Calculated properties

Formula  Space group  experiment  Functional  Static εr
Ag₂Al₂Te₃S  C2  -  r²SCAN and r²SCAN+rVV10  9
MgScNO  Pmma  -  PBEsol  15
Rb₃V₅O₁₄ (rubidium vanadium oxide)  P31m  -  r2SCAN  17
Cd4Se3S  Pmn21  -  r²SCAN and r²SCAN+rVV10  9
MgCd₂ZnTe₄ (magnesium cadmium zinc telluride)  I-4  -  r²SCAN and r²SCAN+rVV10  10
Li₂KInCl₆ (lithium potassium indium chloride)  R-3  -  PBEsol  7
HoScS₃ (holmium scandium sulfide)  Pnma  -  r2SCAN  20
aluminum antimonide (AlSb)  -  static permittivity 11 (300 K)  PBEsol  13
LaVOS₂  C2/m  -  r²SCAN+U and PBEsol+U  20
Ga₅P₄As  Imm2  -  PBEsol  13
Ca₃VN₃ (calcium vanadium nitride)  Cmcm  -  r2SCAN  18
LiAgTa2O6  R3  -  PBEsol  60
SrGa2O4  P21/c  static permittivity 9.2 (ceramic, microwave frequency, sintered at 1275 C)  r²SCAN0  9
rubidium calcium carbonate fluoride (RbCa(CO₃)F)  P-62m  -  r2SCAN  7
LaGaTe₂ (lanthanum gallium telluride)  P2₁/m  -  HSEsol  29
zirconia (ZrO₂)  Pbca  ZrO2 (phase not stated): static permittivity 25 (approximate value)  PBEsol  23
Cs₂GeS₄  C2/m  -  r²SCAN and r²SCAN+rVV10  6
CsRbSn₂O₃ (cesium rubidium tin oxide)  R-3m  -  r2SCAN  9
YScInGaN₄  Pm  -  PBEsol  13
potassium neodymium tungstate (KNdW₂O₈)  C2/m  -  r2SCAN  12
CaAg6F8  R-3  -  r2SCAN  15
Ge  P43212  Ge (phase not stated): static permittivity 16 (at 3 GHz)  r2SCAN  27
Cs₂HgF₄ (cesium mercury fluoride)  I4/mmm  -  r2SCAN  10
Sr₂PbS₃ (strontium lead sulfide)  Immm  -  PBEsol  31
Ba₃Te₄O₁₁  P-1  -  r2SCAN  17
CdIn₂SiAs₄  I-42m  -  r²SCAN and r²SCAN+rVV10  15
CaZrV₂O₈ (calcium zirconium vanadium oxide)  I-4m2  -  r2SCAN  16
cobalt hydroxychloride (Co₂(OH)₃Cl)  C2/m  -  r²SCAN+U and HSE06  6
GdNi(SO4)(OH)3  Pnma  -  r²SCAN+U and HSE06  8